ordered Ta₀.₅Nb₀.₅N (space group P-3m1, No. 164) / MS-PBEl / electronic density of states near the Fermi level (within about 0.4 eV) 0.277 states/eV per atom